{"compound": "Ca₂NiZn₇", "space_group": "P4̄m2", "method": "DFT (r2SCAN)", "unscreened plasma energy of free electrons [eV]": 5.90, "least unscreened plasma energy over polarisations [eV]": 3.81, "lowest plasmon [eV]": 11.77, "plasmonic quality −ε1/ε2 at 633 nm": 1.2, "sunlight absorbed by an opaque piece [%]": 22, "daylight through a 10 nm film [%]": 31}